First-principles data

crystal, symmetry, case, method, remark, result
hexagonal Nb4SrO11, P6322, "O monovacancy, Wyckoff position 12i (0.06, 0.44, 0.65), at the chemical potential limit that most favours the defect", r2SCAN with HSE06 band edges, further charges may be stable, formation energy in the +2 charge state with the Fermi level at the valence band maximum -5.43 eV; formation energy in the +1 charge state with the Fermi level at the valence band maximum -1.57 eV
CaSi contact on Si(110), -, -, r2SCAN, -, specific interfacial energy 0.56 J/m2
monoclinic Ti2NpO6, C2/m, -, r2SCAN, -, mh at 13° to [001] 18 m_0; hole effective mass at 13° from the normal to the bc plane 45 m_0
rhombohedral alite (Ca3SiO5), -, "neutral O monovacancy, Wyckoff 3a, (x, y, z) = (0, 0, 0.16), O-rich chemical potentials", r2SCAN, "Another defect let the crystal relax to a form that is 6 meV per atom lower, so the crystal is unstable at 0 K, and these numbers are for the undistorted form", ΔEf 5.83 eV